First-principles data

[r2SCAN meta-GGA] KIrO2 [R-3m]: cell volume (hexagonal axes) = 154.4 Å³, number of atoms in the cell = 12
[r2SCAN meta-GGA] Ru3Pt3Ga [P4mm]: cell volume (28 atoms) = 402.4 Å³
[PET-OMAD-S (machine-learned potential)] Ga4Se3Te3 [C2]: cell volume = 552.8 Å³, number of atoms in the cell = 20
[vdW-DF2] C14 TaMn2: cell volume = 167.4 Å³, number of atoms in the cell = 12
[SevenNet-0 (machine-learned potential)] CaZnCuGe2 [I-4m2]: cell volume (10 atoms) = 185.7 Å³
[MACE-MPA-0 (machine-learned potential)] MgAu2PbSn2 [R3m]: cell volume (hexagonal axes) = 460.3 Å³, number of formula units Z = 3
[r2SCAN meta-GGA] Mo3Ni3BP2 [P-62m]: cell volume (Z = 1) = 104.0 Å³
[r2SCAN meta-GGA] Li2NbO3 [C2/m]: cell volume (Z = 4) = 228.9 Å³, volume per atom = 9.539 Å³
[SevenNet-0 (machine-learned potential)] antiperovskite Mg3NAs [Pm-3m]: cell volume = 76.43 Å³, number of formula units Z = 1, volume per atom = 15.29 Å³
[MACE-MPA-0 (machine-learned potential)] Sr2CdO3 [Immm]: cell volume (Z = 2) = 202.8 Å³, volume per atom = 16.90 Å³
[r2SCAN+rVV10] Ga2Se2S [Cc]: cell volume (Z = 4) = 469.4 Å³
[GGA-PBE] Eu2NF2 [P-3m1]: cell volume (Z = 1) = 80.90 Å³